ZrVBr6 [P-31m] | r²SCAN+D3(BJ) | magnetic moment per formula unit 0.00 μB
AcB6 [Im-3m] | r²SCAN | magnetic moment per formula unit 0.00 μB
Li2ScPd [F-43m] | PBE | magnetic moment per formula unit 0.00 μB
monoclinic Na6MgAl4Si13O36 [C2] | r²SCAN | magnetic moment per formula unit 0.00 μB
monoclinic RbNaTe5 [Cm] | r²SCAN+rVV10 | magnetic moment per formula unit 0.00 μB
monoclinic Cs3S4I9 [P2] | r²SCAN+rVV10 | magnetic moment per formula unit 0.00 μB
monoclinic FeTaO4 (iron(III) tantalate) [C2/m] | LAK (remark: other calculations of this phase find no net moment) | magnetic moment per formula unit 5.00 μB
BaNpTiO6 [P-31c] | r²SCAN | magnetic moment per formula unit 1.00 μB
tetragonal SrMnSbF [P4/nmm] | r²SCAN | magnetic moment per formula unit 0.00 μB
orthorhombic FeNi3B2 [Fmm2] | r²SCAN (remark: the magnetic order is undecided) | magnetic moment per formula unit 3.04 μB
PrBi2O4Br [P4/mmm] | r²SCAN+rVV10 (remark: 4f moments left out) | magnetic moment per formula unit 0.00 μB
tetragonal Ba2O(SO4) [I4/mcm] | r²SCAN | magnetic moment per formula unit 0.00 μB
rhombohedral MgVO2 [R-3m] | r²SCAN | magnetic moment per formula unit 0.00 μB
trigonal Ba6Rh2Te [P-31m] | r²SCAN | magnetic moment per formula unit 0.6 μB
tetragonal Hf2FeNi9 [P4/mmm] | HSE06 | magnetic moment per formula unit 5.94 μB
B2 RuGa [Pm-3m] | BLYP | magnetic moment per formula unit 0.00 μB
orthorhombic SrMnOS [Cmc2_1] | r²SCAN | magnetic moment per formula unit 0.00 μB
cubic Yb3TlN [Pm-3m] | r²SCAN | magnetic moment per formula unit 0.00 μB
triclinic LiPa7P4S12 [P1] | r²SCAN+rVV10 | magnetic moment per formula unit 0.00 μB
Hf2Ni6Be11 [R-3m] | r²SCAN | magnetic moment per formula unit 0.00 μB
FeGe2 [I4/mcm] | vdW-DF-cx (remark: in its own antiferromagnetic order) | magnetic moment per formula unit 0.00 μB
Ag2ZnO4 [Fddd] | r²SCAN | magnetic moment per formula unit 0.00 μB
orthorhombic CaGaP [Pna2_1] | r²SCAN | magnetic moment per formula unit 0.00 μB
trigonal Mg5CuSn3 [P3m1] | r²SCAN | magnetic moment per formula unit 0.00 μB
tetragonal Ag3SbSe4 [I-42m] | r²SCAN+rVV10 | magnetic moment per formula unit 0.00 μB
cubic LiBaF3 (lithium barium fluoride) [Pm-3m] | r²SCAN | magnetic moment per formula unit 0.00 μB
Ca7Zr8Ge(BO3)16 [R3] | r²SCAN | magnetic moment per formula unit 0.00 μB
orthorhombic indium monosulfide [Pnnm] | r²SCAN+rVV10 | magnetic moment per formula unit 0.00 μB
trigonal Na3NiOs2O9 [P-3m1] | r²SCAN+U | magnetic moment per formula unit 0.00 μB
K2Fe2O3Se [C2] | r²SCAN | magnetic moment per formula unit 0.00 μB
hexagonal VMoS2Se2 [P-6m2] | PBE | magnetic moment per formula unit 0.84 μB
MoTaSeTe3 [P3m1] | LDA | magnetic moment per formula unit 0.00 μB